## Al3N2As in P3m1, #156, at the lattice parameters of Al3N2P
r²SCAN+D3(BJ) results
average DOS within approximately ±0.2 eV of the Fermi level: 0.172 states/eV per atom
isotropically averaged Drude plasma energy: 3.979 eV
intraband plasma frequency ωp (E ∥ ab): 4.342 eV
Drude plasma frequency for light polarized along c: 3.127 eV
direction-averaged resistivity scaling figure of merit (ρ0λ): 22.24 10⁻¹⁶ Ω m²
ρλ perpendicular to the c-axis: 19.11 10⁻¹⁶ Ω m²

## ScAu2 in I4/mmm, #139
r2SCAN meta-GGA results
average DOS within approximately ±0.2 eV of the Fermi level: 0.330 states/eV per atom
average vF: 6.111 10⁵ m/s

## rock-salt TiN in Fm-3m
DFT-LDA results
average DOS within approximately ±0.2 eV of the Fermi level: 0.391 states/eV per atom
average vF: 7.482 10⁵ m/s
arithmetic mean of the Voigt and Reuss shear moduli: 213.2 GPa
polycrystalline Young's modulus (Hill): 523.7 GPa
elastic tensor component C11: 693.1 GPa
elastic tensor component C12: 134.8 GPa
experiment: shear modulus = 210 GPa (polycrystal, 298 K), Young's modulus = 345 GPa, C11 = 631 GPa (cubic), C12 = 165 GPa (cubic)

## InAuPdGe in P3m1
GGA-PBE results
average DOS within approximately ±0.2 eV of the Fermi level: 0.408 states/eV per atom
average vF: 8.103 10⁵ m/s

## TiCd in P4/nmm, #129
GGA-PBE results
average DOS within approximately ±0.2 eV of the Fermi level: 0.622 states/eV per atom

## Tl (thallium) in P6_3/mmc, #194, 1 GPa
LDA (VWN) results
average DOS within approximately ±0.2 eV of the Fermi level: 0.419 states/eV per atom
average vF: 11.23 10⁵ m/s

## NbSSe, 2D slab, 2L, θ = 180°, Se atop S
r2SCAN meta-GGA results
average DOS within approximately ±0.2 eV of the Fermi level: 0.881 states/eV per atom

## Sc2Pt3Si2, (010)-oriented slab, about 13 Å thick, with hafnium in place of the outermost scandium
DFT-LDA results
average DOS within approximately ±0.2 eV of the Fermi level: 0.399 states/eV per atom

## rock-salt titanium carbide in Fm-3m, #225, +1.6% (110) biaxial strain, out-of-plane dimension fixed
GGA-PBEsol results
average DOS within approximately ±0.2 eV of the Fermi level: 0.153 states/eV per atom
average vF: 5.511 10⁵ m/s
isotropically averaged Drude plasma energy: 3.555 eV
direction-averaged resistivity scaling figure of merit (ρ0λ): 23.98 10⁻¹⁶ Ω m²
total energy per atom referenced to zero strain: 9.931 meV per atom
half-trace of the in-plane stress tensor (compression negative): 9.710 GPa

## indium monotelluride-II
GGA-PBEsol results
average DOS within approximately ±0.2 eV of the Fermi level: 0.452 states/eV per atom
average vF: 10.26 10⁵ m/s
isotropically averaged Drude plasma energy: 6.888 eV
direction-averaged resistivity scaling figure of merit (ρ0λ): 11.61 10⁻¹⁶ Ω m²

## hcp silver, starting from hexagonal close packing
GGA-PBE results
average DOS within approximately ±0.2 eV of the Fermi level: 0.280 states/eV per atom
average vF: 13.64 10⁵ m/s
energy relative to the face-centred cubic (fcc) structure: 4.47 meV per atom

## RhAl (rhodium aluminide), (110)-oriented slab, about 8 Å thick, with zirconium in place of the outermost aluminum
GGA-PBEsol results
average DOS within approximately ±0.2 eV of the Fermi level: 0.615 states/eV per atom

## FeCoB in Fmmm, #69
GGA-PBE results
average DOS within approximately ±0.2 eV of the Fermi level: 0.722 states/eV per atom
spin polarization around the Fermi energy: -21.31 %
maximum local spin moment: 1.947 μB

## Heusler LiNi2Ge
GGA-PBEsol results
average DOS within approximately ±0.2 eV of the Fermi level: 0.622 states/eV per atom
average vF: 4.826 10⁵ m/s
arithmetic mean of the Voigt and Reuss shear moduli: 46.99 GPa
polycrystalline Young's modulus (Hill): 127.7 GPa
elastic tensor component C11: 164.8 GPa
elastic tensor component C12: 144.4 GPa

## MnFePt in P3m1, #156
RPBE results
average DOS within approximately ±0.2 eV of the Fermi level: 1.301 states/eV per atom
average vF: 3.219 10⁵ m/s

## A15 V3Au
GGA-PBEsol results
average DOS within approximately ±0.2 eV of the Fermi level: 1.753 states/eV per atom